Computed values

B₃PSb₂ in #156 by PET-OMat-S (machine-learned potential) → lowest zone-centre optic mode frequency (negative when imaginary) 86.61 cm^-1
SrNiTeO₆ in #149 by DFT (PBEsol) → lowest zone-centre optic mode frequency (negative when imaginary) 122.8 cm^-1
Sc₄O in #221 by DFT (PBEsol) → lowest zone-centre optic mode frequency (negative when imaginary) 213.7 cm^-1
Mg₂CdZn₃O₆ in #156, +0.8% isotropic strain within the (10-10) plane by DFT (PBEsol) → lowest zone-centre optic mode frequency (negative when imaginary) 58.68 cm^-1